DFT results

Compound  Symmetry  Case  Functional  Remark  Result
Mg6SeS5  C2/m  S on Se's site  r²SCAN with HSE06 band edges  -  unpaired electrons (charge +1) 1; unpaired electrons (charge 0) 0.00
β-GaSe  P63/mmc  at 600 K  r²SCAN+rVV10  -  lattice thermal conductivity (a) 12 W/(m K); lattice thermal conductivity (b) 12 W/(m K); lattice thermal conductivity (c) 0.88 W/(m K)
Y5Rh2Pt  Fmmm  neutral Y vacancy (4-fold site), 32-atom cell, from the pure elements  DFT-HSE06  doubtful: it includes the strain energy of another functional's geometry  formation energy 1.4 eV
BaCaAu4Sn2  R-3m  -  DFT-HSE06  -  theoretical band gap 0.0 eV
ZrTa3B4  Pmm2  -  DFT-r2SCAN  -  permittivity at 633 nm (ε1) 1.3; permittivity at 633 nm (ε2) 20
CdBeO2  Pna2_1  -  DFT-r2SCAN  signs depend on the cell's orientation  second-harmonic coefficient (d33) -4.99 pm/V; second-harmonic coefficient (d31) 4.84 pm/V; second-harmonic coefficient (d32) 0.14 pm/V
Cu3VO4  I-42m  -  DFT-r2SCAN  -  percent change of axes for 1 percent of volume (a) 0.31; percent change of axes for 1 percent of volume (c) 0.38
Sb3O2F5  P2/c  -  r²SCAN+rVV10  -  formation energy -2.2 eV/atom
BaSrFe4O8  P-31m  -  DFT-PBEsol  not the ground state  magnetic moment 1.4 μB/atom
VNICl3  P-1  -  r²SCAN+U+rVV10  -  rms displacement at 298 K (I, a) 0.173 Å; rms displacement at 298 K (I, b) 0.129 Å; rms displacement at 298 K (I, c) 0.154 Å; rms displacement at 298 K (Cl, a) 0.145 Å; rms displacement at 298 K (Cl, b) 0.147 Å; rms displacement at 298 K (Cl, c) 0.159 Å
ordered Mg0.75Hg0.25S  P-43m  Al_Mg center, in the growth that favours it most  r²SCAN with HSE06 band edges  -  formation energy with Fermi level in mid gap -0.31 eV
Cu2AgAu4  Pbam  -  DFT-r2SCAN  -  states at the Fermi level 0.30 per eV per atom